MACE-MPA-0 (machine-learned potential) run on LaNi4Zn2 (#139) finished: unit cell volume (14 atoms) = 205.0 Å³
optB86b-vdW run on LaAu2Ge2 (#139) finished: unit cell volume = 208.9 Å³, number of formula units Z = 2
MACE-MPA-0 (machine-learned potential) run on ZrCrIr6 (#123) finished: volume of the conventional unit cell = 120.4 Å³, number of atoms in the cell = 8, volume per atom = 15.04 Å³
rev-vdW-DF2 run on hafnium tungstate (#12) finished: volume of the conventional unit cell = 356.5 Å³, number of formula units Z = 2, volume per atom = 16.20 Å³
r2SCAN run on ScMnCoSi2 (P4/nmm) finished: cell volume V (Z = 2) = 140.3 Å³
r2SCAN run on CoPd3 (I4/mmm) finished: unit-cell volume (Z = 2) = 113.6 Å³, volume per atom = 14.20 Å³
r2SCAN run on BaPb3 (#166) finished: volume of the unit cell (hexagonal axes, 36 atoms) = 1236 Å³
revTPSS run on Ni17B8 (#225) finished: volume of the unit cell (100 atoms) = 925.0 Å³, volume per atom = 9.250 Å³
MACE-MPA-0 (machine-learned potential) run on Gd3Cu2AgO6 (#12) finished: unit cell volume (24 atoms) = 404.1 Å³
PBE run on RbMgScN2 (P-4m2) finished: volume of the unit cell = 102.7 Å³, number of formula units Z = 1, volume per atom = 20.55 Å³
optB88-vdW run on SnSb2Se2Te2 (#8) finished: volume of the conventional unit cell (14 atoms) = 444.4 Å³, volume per atom = 31.74 Å³
PET-OMat-S (machine-learned potential) run on ZrTi3B4 (#25) finished: unit cell volume = 91.52 Å³, number of formula units Z = 1
r2SCAN run on VMo (#221) finished: cell volume V (2 atoms) = 28.67 Å³
r2SCAN+rVV10 run on SiC3 (P-6m2) finished: volume of the unit cell (Z = 1) = 49.68 Å³
r2SCAN+D3(BJ) run on NaLiTa2O6 (#146) finished: cell volume V (hexagonal axes, 30 atoms) = 353.8 Å³
r2SCAN run on Cd2PbO4 (#55) finished: volume of the unit cell = 189.5 Å³, number of atoms in the cell = 14, volume per atom = 13.53 Å³
r2SCAN run on Lu4IrCuZn2 (#166) finished: unit cell volume (hexagonal axes) = 471.4 Å³, number of atoms in the cell = 24
r2SCAN+SOC run on TaWN2 (#174) finished: volume of the conventional unit cell = 133.9 Å³, number of formula units Z = 3
r2SCAN run on HfZrSiN4 (#74) finished: unit cell volume (28 atoms) = 326.5 Å³
r2SCAN run on Co3P4 (#12) finished: cell volume V (Z = 2) = 169.0 Å³, volume per atom = 12.07 Å³
GFN1-xTB (tight binding) run on SiGe (#69) finished: unit cell volume = 387.0 Å³, number of atoms in the cell = 16
r2SCAN+rVV10 run on Ac6IrO12 (#148) finished: conventional cell volume (hexagonal axes) = 994.6 Å³, number of atoms in the cell = 57
revPBE+D3 run on wüstite (iron monoxide) finished: cell volume (8 atoms) = 76.96 Å³
PET-OMat-S (machine-learned potential) run on Zr3MoCu2 (#123) finished: volume of the conventional unit cell = 107.6 Å³, number of atoms in the cell = 6